Computed values

La4ZnSe3 (No. 139)
functional: r²SCAN+rVV10
electrons per atom (filled shells, Se 4p): 4.4
band centre from the Fermi level (filled shells, Se 4p): -4.06 eV

InAlN2 (No. 26)
functional: r²SCAN
mean static permittivity: 10.1
mean polar phonon: 85 meV
mean phonon: 53 meV

AcCuOsO6 (No. 1)
functional: r²SCAN
net magnetic moment: 0.00 μB per atom

La6AgTe5 (No. 12)
functional: r²SCAN+rVV10
formation energy: -1.56 eV per atom

La in place of Si at the interface of SiO2 on Si(001), graded model, 1.69×10¹⁴ per cm²
functional: r²SCAN
remark: a nearly equal site gives another shift; includes band bending; a lone dopant may differ; an idealized interface; this method failed its lab check
potential step from the dopant (rise of SiO2's bands against Si's): -1.16 eV

PdSi (No. 129)
functional: PET-OMat-S (machine-learned potential)
remark: without LO-TO splitting
highest zone-center phonon frequency: 329 cm⁻¹

Sr2MgRh4Bi3 (No. 115)
functional: r²SCAN
nearest neighbours (Rh–Bi): 2.68 Å
nearest neighbours (Mg–Rh): 2.70 Å
nearest neighbours (Sr–Rh): 3.44 Å

YNi2Sb2 (P4/nmm)
functional: r²SCAN
permittivity at 633 nm (ε1): 0.14
permittivity at 633 nm (ε2): 19

RbMnO2 (No. 2)
functional: r²SCAN+U
calculated least direct gap: 2.77 eV

PbCu(SO4)(OH)2 (P21/m)
functional: HSE06
calculated least direct gap: 5.01 eV
calculated band gap with spin-orbit coupling: 3.84 eV

K2AuSbBr6 (No. 1)
functional: r²SCAN+rVV10
mean Bader charge (K): 0.86 e
mean Bader charge (Au): 0.17 e
mean Bader charge (Sb): 1.40 e
mean Bader charge (Br): -0.55 e

Dy3(SeO3)4F (No. 186)
functional: r²SCAN
remark: 4f levels left out
energy above hull: 0.0 meV/atom
density: 5.36 g/cm³

CuAlTeSe (Cc), (110) surface
functional: r²SCAN+rVV10
surface energy: 0.57 J/m²

KLiSiP2 (No. 12)
functional: r²SCAN
field gradient Vzz (K): 2.72 ×10²¹ V/m²
field gradient's asymmetry (K): 0.66
quadrupole coupling size (K): 3.96 MHz
highest NQR line (K): 2.12 MHz
field gradient Vzz (Li): -0.083 ×10²¹ V/m²
field gradient's asymmetry (Li): 0.08

Rb3SbH2 (No. 2)
functional: r²SCAN+rVV10
electrons per atom (filled shells, Rb 4p): 6.0
band centre from the valence band top (filled shells, Rb 4p): -12.03 eV
electrons per atom (filled shells, Sb 5s): 1.7
band centre from the valence band top (filled shells, Sb 5s): -7.83 eV
electrons per atom (filled shells, Sb 5p): 4.3
band centre from the valence band top (filled shells, Sb 5p): -0.78 eV

Ga3Al3N5As (No. 156)
functional: GGA-PBEsol
volume: 12.4 Å³ per atom